PdAuBi4 [P21/c] was studied in r²SCAN+rVV10, where its mean net atomic charge of Pd from Bader analysis equals -0.54 e, its mean net atomic charge of Au from Bader analysis equals -0.69 e and its mean net atomic charge of Bi from Bader analysis equals 0.31 e.
Within r²SCAN, V6RhAs [Pm-3] is found to have a mean net atomic charge of V from Bader analysis of 0.59 e, a mean net atomic charge of Rh from Bader analysis of -2.01 e and a mean net atomic charge of As from Bader analysis of -1.52 e.
LiIn2S3Br [R-3m] was studied in r²SCAN, where its mean net atomic charge of Li from Bader analysis equals 0.89 e, its mean net atomic charge of In from Bader analysis equals 1.45 e, its mean net atomic charge of S from Bader analysis equals -1.05 e and its mean net atomic charge of Br from Bader analysis equals -0.65 e.
Sc4Rh2Cu [R-3m] was studied in r²SCAN, where its mean net atomic charge of Sc from Bader analysis equals 1.48 e, its mean net atomic charge of Rh from Bader analysis equals -2.42 e and its mean net atomic charge of Cu from Bader analysis equals -1.07 e.